{"formula": "GaSbSeS2", "sg": "Cmc21, No. 36", "xc": "r²SCAN, static, by perturbation theory", "d_powder(ω = 0) [pm/V]": 29.72, "maximum static SHG coefficient for parallel polarizations [pm/V]": 42.40}